Computed values

Compound; Space group; Case; Method; Remark; Result
triclinic Cu2BaP2S6; P-1; electron carriers; r²SCAN with spin–orbit coupling; -; "thermoelectric power (TEP) at 900 K with doping of 1e+18 per cubic centimetre -710 uV/K; thermoelectric power (TEP) at 900 K with doping of 1e+19 per cubic centimetre -512 uV/K; thermoelectric power (TEP) at 900 K with doping of 1e+20 per cubic centimetre -315 uV/K; thermoelectric power (TEP) at 900 K with doping of 1e+21 per cubic centimetre -126 uV/K"
hexagonal Ba3SbBO3; P63/mmc; p-type transport; r²SCAN with spin–orbit coupling; -; "thermoelectric power (TEP) at 900 K with doping of 1e+18 per cubic centimetre 722 uV/K; thermoelectric power (TEP) at 900 K with doping of 1e+19 per cubic centimetre 524 uV/K; thermoelectric power (TEP) at 900 K with doping of 1e+20 per cubic centimetre 325 uV/K; thermoelectric power (TEP) at 900 K with doping of 1e+21 per cubic centimetre 125 uV/K"
YAlS3; Pnma; electrons; HSE06 with spin–orbit coupling; -; "thermoelectric power (TEP) at 900 K with doping of 1e+18 per cubic centimetre -752 uV/K; thermoelectric power (TEP) at 900 K with doping of 1e+19 per cubic centimetre -554 uV/K; thermoelectric power (TEP) at 900 K with doping of 1e+20 per cubic centimetre -356 uV/K; thermoelectric power (TEP) at 900 K with doping of 1e+21 per cubic centimetre -165 uV/K"
AgIn3P2Te2; P-4m2; holes; r²SCAN with spin–orbit coupling; The undoped crystal's own electrons and holes change the coefficient by 10 μV/K or more up to 10¹⁹ per cm³ at 600 K and up to 10²⁰ at 900 K, and the second set's often at heavier doping and lower temperature too. Those values, of which some even have their sign reversed, hang on the gap, and on giving electrons and holes the same relaxation time. r2SCAN usually makes a gap too narrow. HSE06 gives these bands a gap of 0.60 eV; "thermoelectric power (TEP) at 900 K with doping of 1e+18 per cubic centimetre -96 uV/K; thermoelectric power (TEP) at 900 K with doping of 1e+19 per cubic centimetre 115 uV/K; thermoelectric power (TEP) at 900 K with doping of 1e+20 per cubic centimetre 314 uV/K; thermoelectric power (TEP) at 900 K with doping of 1e+21 per cubic centimetre 136 uV/K"
tetragonal bismuth orthotantalate; I41/a; electron carriers; r²SCAN with spin–orbit coupling; -; "thermoelectric power (TEP) at 900 K with doping of 1e+18 per cubic centimetre -852 uV/K; thermoelectric power (TEP) at 900 K with doping of 1e+19 per cubic centimetre -653 uV/K; thermoelectric power (TEP) at 900 K with doping of 1e+20 per cubic centimetre -455 uV/K; thermoelectric power (TEP) at 900 K with doping of 1e+21 per cubic centimetre -256 uV/K"
rhombohedral strontium nitride hydride; R-3m; p-type transport; HSE06 with spin–orbit coupling; The holes are so heavy that they may hop rather than move in bands, which the calculation assumes; "thermoelectric power (TEP) at 900 K with doping of 1e+18 per cubic centimetre 979 uV/K; thermoelectric power (TEP) at 900 K with doping of 1e+19 per cubic centimetre 782 uV/K; thermoelectric power (TEP) at 900 K with doping of 1e+20 per cubic centimetre 583 uV/K; thermoelectric power (TEP) at 900 K with doping of 1e+21 per cubic centimetre 385 uV/K"
trigonal bismuth(III) iodide; P-31m; p-type transport; HSE06 with spin–orbit coupling; -; "thermoelectric power (TEP) at 900 K with doping of 1e+18 per cubic centimetre 760 uV/K; thermoelectric power (TEP) at 900 K with doping of 1e+19 per cubic centimetre 562 uV/K; thermoelectric power (TEP) at 900 K with doping of 1e+20 per cubic centimetre 365 uV/K; thermoelectric power (TEP) at 900 K with doping of 1e+21 per cubic centimetre 178 uV/K"
LiHF2; R-3m; electrons; HSE06 with spin–orbit coupling; -; "thermoelectric power (TEP) at 900 K with doping of 1e+18 per cubic centimetre -598 uV/K; thermoelectric power (TEP) at 900 K with doping of 1e+19 per cubic centimetre -401 uV/K; thermoelectric power (TEP) at 900 K with doping of 1e+20 per cubic centimetre -210 uV/K; thermoelectric power (TEP) at 900 K with doping of 1e+21 per cubic centimetre -68 uV/K"
Heusler Pd2YSb; -; p-type transport; r²SCAN with spin–orbit coupling; The undoped crystal's own electrons and holes change the coefficient by 10 μV/K or more up to 10²¹ per cm³ at 300 K, up to 10²¹ at 600 K and up to 10²¹ at 900 K, and the second set's often at heavier doping and lower temperature too. Those values, of which some even have their sign reversed, hang on the overlap, and on giving electrons and holes the same relaxation time. HSE06 gives these bands no gap; "thermoelectric power (TEP) at 900 K with doping of 1e+18 per cubic centimetre -15 uV/K; thermoelectric power (TEP) at 900 K with doping of 1e+19 per cubic centimetre -15 uV/K; thermoelectric power (TEP) at 900 K with doping of 1e+20 per cubic centimetre -15 uV/K; thermoelectric power (TEP) at 900 K with doping of 1e+21 per cubic centimetre -13 uV/K"
orthorhombic SnZnMgO4; Imma; p-type transport; r²SCAN with spin–orbit coupling; -; "thermoelectric power (TEP) at 900 K with doping of 1e+18 per cubic centimetre 881 uV/K; thermoelectric power (TEP) at 900 K with doping of 1e+19 per cubic centimetre 683 uV/K; thermoelectric power (TEP) at 900 K with doping of 1e+20 per cubic centimetre 485 uV/K; thermoelectric power (TEP) at 900 K with doping of 1e+21 per cubic centimetre 290 uV/K"
scandium orthoaluminate perovskite; -; p-type transport; r²SCAN with spin–orbit coupling; -; "thermoelectric power (TEP) at 900 K with doping of 1e+18 per cubic centimetre 761 uV/K; thermoelectric power (TEP) at 900 K with doping of 1e+19 per cubic centimetre 563 uV/K; thermoelectric power (TEP) at 900 K with doping of 1e+20 per cubic centimetre 367 uV/K; thermoelectric power (TEP) at 900 K with doping of 1e+21 per cubic centimetre 188 uV/K"
triclinic Cs2Al2O9As2; P-1; p-type transport; r²SCAN with spin–orbit coupling; The holes are so heavy that they may hop rather than move in bands, which the calculation assumes; "thermoelectric power (TEP) at 900 K with doping of 1e+18 per cubic centimetre 877 uV/K; thermoelectric power (TEP) at 900 K with doping of 1e+19 per cubic centimetre 678 uV/K; thermoelectric power (TEP) at 900 K with doping of 1e+20 per cubic centimetre 480 uV/K; thermoelectric power (TEP) at 900 K with doping of 1e+21 per cubic centimetre 282 uV/K"
SrGa2SiO6; C2/c; electrons; HSE06 with spin–orbit coupling; -; "thermoelectric power (TEP) at 900 K with doping of 1e+18 per cubic centimetre -530 uV/K; thermoelectric power (TEP) at 900 K with doping of 1e+19 per cubic centimetre -333 uV/K; thermoelectric power (TEP) at 900 K with doping of 1e+20 per cubic centimetre -152 uV/K"
trigonal dimagnesium silicate; P-3m1; p-type transport; HSE06 with spin–orbit coupling; -; "thermoelectric power (TEP) at 900 K with doping of 1e+18 per cubic centimetre 809 uV/K; thermoelectric power (TEP) at 900 K with doping of 1e+19 per cubic centimetre 611 uV/K; thermoelectric power (TEP) at 900 K with doping of 1e+20 per cubic centimetre 413 uV/K; thermoelectric power (TEP) at 900 K with doping of 1e+21 per cubic centimetre 220 uV/K"
InGa2N3; Cmc21; electrons; HSE06 with spin–orbit coupling; -; "thermoelectric power (TEP) at 900 K with doping of 1e+18 per cubic centimetre -410 uV/K; thermoelectric power (TEP) at 900 K with doping of 1e+19 per cubic centimetre -220 uV/K; thermoelectric power (TEP) at 900 K with doping of 1e+20 per cubic centimetre -78 uV/K"
rhombohedral Ta4Ag2O11; R-3c; electron carriers; r²SCAN with spin–orbit coupling; -; "thermoelectric power (TEP) at 900 K with doping of 1e+18 per cubic centimetre -660 uV/K; thermoelectric power (TEP) at 900 K with doping of 1e+19 per cubic centimetre -463 uV/K; thermoelectric power (TEP) at 900 K with doping of 1e+20 per cubic centimetre -276 uV/K; thermoelectric power (TEP) at 900 K with doping of 1e+21 per cubic centimetre -123 uV/K"
monoclinic Al2Sr2SiO7; P21; electron carriers; r²SCAN with spin–orbit coupling; -; "thermoelectric power (TEP) at 900 K with doping of 1e+18 per cubic centimetre -533 uV/K; thermoelectric power (TEP) at 900 K with doping of 1e+19 per cubic centimetre -336 uV/K; thermoelectric power (TEP) at 900 K with doping of 1e+20 per cubic centimetre -155 uV/K"
hexagonal SnGaSr; P63/mmc; p-type transport; r²SCAN with spin–orbit coupling; The undoped crystal's own electrons and holes change the coefficient by 10 μV/K or more up to 10²¹ per cm³ at 300 K, up to 10²¹ at 600 K and up to 10²¹ at 900 K, and the second set's often at heavier doping and lower temperature too. Those values, of which some even have their sign reversed, hang on the overlap, and on giving electrons and holes the same relaxation time. r2SCAN can close a real gap. HSE06 gives these bands no gap; "thermoelectric power (TEP) at 900 K with doping of 1e+18 per cubic centimetre -35 uV/K; thermoelectric power (TEP) at 900 K with doping of 1e+19 per cubic centimetre -35 uV/K; thermoelectric power (TEP) at 900 K with doping of 1e+20 per cubic centimetre -33 uV/K; thermoelectric power (TEP) at 900 K with doping of 1e+21 per cubic centimetre -9 uV/K"
Ca2Pd3Ge; R-3m; electrons; r²SCAN with spin–orbit coupling; The undoped crystal's own electrons and holes change the coefficient by 10 μV/K or more up to 10²¹ per cm³ at 300 K, up to 10²¹ at 600 K and up to 10²¹ at 900 K, and the second set's often at heavier doping and lower temperature too. Those values hang on the overlap, and on giving electrons and holes the same relaxation time; "thermoelectric power (TEP) at 900 K with doping of 1e+18 per cubic centimetre -17 uV/K; thermoelectric power (TEP) at 900 K with doping of 1e+19 per cubic centimetre -17 uV/K; thermoelectric power (TEP) at 900 K with doping of 1e+20 per cubic centimetre -18 uV/K; thermoelectric power (TEP) at 900 K with doping of 1e+21 per cubic centimetre -19 uV/K"
rhombohedral Bi2BaO4; R-3m; electron carriers; HSE06 with spin–orbit coupling; -; "thermoelectric power (TEP) at 900 K with doping of 1e+18 per cubic centimetre -806 uV/K; thermoelectric power (TEP) at 900 K with doping of 1e+19 per cubic centimetre -608 uV/K; thermoelectric power (TEP) at 900 K with doping of 1e+20 per cubic centimetre -409 uV/K; thermoelectric power (TEP) at 900 K with doping of 1e+21 per cubic centimetre -209 uV/K"
orthorhombic ZnCa2O3; Cmc21; electron carriers; HSE06 with spin–orbit coupling; -; "thermoelectric power (TEP) at 900 K with doping of 1e+18 per cubic centimetre -525 uV/K; thermoelectric power (TEP) at 900 K with doping of 1e+19 per cubic centimetre -328 uV/K; thermoelectric power (TEP) at 900 K with doping of 1e+20 per cubic centimetre -148 uV/K"
tetragonal InPt5P; P4/mmm; p-type transport; r²SCAN with spin–orbit coupling; The undoped crystal's own electrons and holes change the coefficient by 10 μV/K or more up to 10²⁰ per cm³ at 300 K, up to 10²¹ at 600 K and up to 10²¹ at 900 K, and the second set's often at heavier doping and lower temperature too. Those values, of which some even have their sign reversed, hang on the overlap, and on giving electrons and holes the same relaxation time. r2SCAN can close a real gap. HSE06 gives these bands no gap; "thermoelectric power (TEP) at 900 K with doping of 1e+18 per cubic centimetre -7 uV/K; thermoelectric power (TEP) at 900 K with doping of 1e+19 per cubic centimetre -7 uV/K; thermoelectric power (TEP) at 900 K with doping of 1e+20 per cubic centimetre -6 uV/K; thermoelectric power (TEP) at 900 K with doping of 1e+21 per cubic centimetre 1 uV/K"
trigonal Er2O2CN2; P-3m1; electron carriers; HSE06; -; "thermoelectric power (TEP) at 900 K with doping of 1e+18 per cubic centimetre -602 uV/K; thermoelectric power (TEP) at 900 K with doping of 1e+19 per cubic centimetre -404 uV/K; thermoelectric power (TEP) at 900 K with doping of 1e+20 per cubic centimetre -216 uV/K; thermoelectric power (TEP) at 900 K with doping of 1e+21 per cubic centimetre -82 uV/K"
normal spinel dimagnesium titanate; -; p-type transport; r²SCAN with spin–orbit coupling; -; "thermoelectric power (TEP) at 900 K with doping of 1e+18 per cubic centimetre 928 uV/K; thermoelectric power (TEP) at 900 K with doping of 1e+19 per cubic centimetre 730 uV/K; thermoelectric power (TEP) at 900 K with doping of 1e+20 per cubic centimetre 532 uV/K; thermoelectric power (TEP) at 900 K with doping of 1e+21 per cubic centimetre 334 uV/K"
orthorhombic AlAg2F5; Immm; p-type transport; r²SCAN with spin–orbit coupling; The holes are so heavy that they may hop rather than move in bands, which the calculation assumes; "thermoelectric power (TEP) at 900 K with doping of 1e+18 per cubic centimetre 882 uV/K; thermoelectric power (TEP) at 900 K with doping of 1e+19 per cubic centimetre 684 uV/K; thermoelectric power (TEP) at 900 K with doping of 1e+20 per cubic centimetre 486 uV/K; thermoelectric power (TEP) at 900 K with doping of 1e+21 per cubic centimetre 289 uV/K"
double perovskite tricalcium tellurate; -; electron carriers; HSE06 with spin–orbit coupling; -; "thermoelectric power (TEP) at 900 K with doping of 1e+18 per cubic centimetre -586 uV/K; thermoelectric power (TEP) at 900 K with doping of 1e+19 per cubic centimetre -390 uV/K; thermoelectric power (TEP) at 900 K with doping of 1e+20 per cubic centimetre -211 uV/K; thermoelectric power (TEP) at 900 K with doping of 1e+21 per cubic centimetre -104 uV/K"
orthorhombic CaAlO4B; Ccc2; electron carriers; HSE06 with spin–orbit coupling; -; "thermoelectric power (TEP) at 900 K with doping of 1e+18 per cubic centimetre -554 uV/K; thermoelectric power (TEP) at 900 K with doping of 1e+19 per cubic centimetre -357 uV/K; thermoelectric power (TEP) at 900 K with doping of 1e+20 per cubic centimetre -172 uV/K"
rhombohedral GaGeSe; R-3m; p-type transport; HSE06 with spin–orbit coupling; -; "thermoelectric power (TEP) at 900 K with doping of 1e+18 per cubic centimetre 589 uV/K; thermoelectric power (TEP) at 900 K with doping of 1e+19 per cubic centimetre 401 uV/K; thermoelectric power (TEP) at 900 K with doping of 1e+20 per cubic centimetre 214 uV/K; thermoelectric power (TEP) at 900 K with doping of 1e+21 per cubic centimetre 78 uV/K"
Bi2Te3; Fmm2; holes; r²SCAN with spin–orbit coupling; The undoped crystal's own electrons and holes change the coefficient by 10 μV/K or more up to 10¹⁹ per cm³ at 300 K, up to 10²⁰ at 600 K and up to 10²⁰ at 900 K, and the second set's often at heavier doping and lower temperature too. Those values, of which some even have their sign reversed, hang on the gap, and on giving electrons and holes the same relaxation time. r2SCAN usually makes a gap too narrow. HSE06 gives these bands a gap of 0.17 eV; "thermoelectric power (TEP) at 900 K with doping of 1e+18 per cubic centimetre -35 uV/K; thermoelectric power (TEP) at 900 K with doping of 1e+20 per cubic centimetre 150 uV/K; thermoelectric power (TEP) at 900 K with doping of 1e+21 per cubic centimetre 138 uV/K"
triclinic PdSi3P2; P1; p-type transport; HSE06 with spin–orbit coupling; -; "thermoelectric power (TEP) at 900 K with doping of 1e+19 per cubic centimetre 189 uV/K; thermoelectric power (TEP) at 900 K with doping of 1e+20 per cubic centimetre 256 uV/K; thermoelectric power (TEP) at 900 K with doping of 1e+21 per cubic centimetre 109 uV/K"
tetragonal ScSr2O3F; P4/nmm; electron carriers; r²SCAN with spin–orbit coupling; -; "thermoelectric power (TEP) at 900 K with doping of 1e+18 per cubic centimetre -544 uV/K; thermoelectric power (TEP) at 900 K with doping of 1e+19 per cubic centimetre -348 uV/K; thermoelectric power (TEP) at 900 K with doping of 1e+20 per cubic centimetre -162 uV/K"
cubic SnF3; Fm-3m; p-type transport; HSE06 with spin–orbit coupling; -; "thermoelectric power (TEP) at 900 K with doping of 1e+18 per cubic centimetre 773 uV/K; thermoelectric power (TEP) at 900 K with doping of 1e+19 per cubic centimetre 575 uV/K; thermoelectric power (TEP) at 900 K with doping of 1e+20 per cubic centimetre 376 uV/K; thermoelectric power (TEP) at 900 K with doping of 1e+21 per cubic centimetre 174 uV/K"